Simulation summary

Sc3FeGa3 (space group #12) was studied in DFT (r2SCAN), where its atomic volume equals 18.6 Å³/atom. Mg8Pt4Pd2ZnIn (space group #10) was studied in DFT (r2SCAN), where its atomic volume equals 16.3 Å³/atom. Sc3As2Te (space group #12) was studied in MS1, where its atomic volume equals 22.3 Å³/atom. CsYS2 (space group #166) was studied in LAK, where its atomic volume equals 29.8 Å³/atom. Sr2AgZn (space group #38) was studied in MACE-MPA-0 (machine-learned potential), where its atomic volume equals 32.0 Å³/atom. Within DFT (r2SCAN), MgCdSn2As4 (space group #82) is found to have an atomic volume of 28.0 Å³/atom. LiCa2PSe (space group #123) ((001)-plane biaxial strain: -3%) was studied in LAK, where its atomic volume equals 25.1 Å³/atom. Cs2K2OBr2 (space group #139) was studied in vdW-DF-C09, where its atomic volume equals 32.9 Å³/atom. Co2AlSi2 (space group #164) ((0001)-plane biaxial strain: +1%) was studied in PET-OMat-S (machine-learned potential), where its atomic volume equals 12.6 Å³/atom. ScMg2Cu (space group #63) was studied in DFT (r2SCAN), where its atomic volume equals 19.6 Å³/atom. Within DFT (r2SCAN), SbAl4PAs4 (space group #44) (under 4 GPa) is found to have an atomic volume of 23.0 Å³/atom. B1 radium selenide was studied in DFT (PBEsol), where its atomic volume equals 38.4 Å³/atom.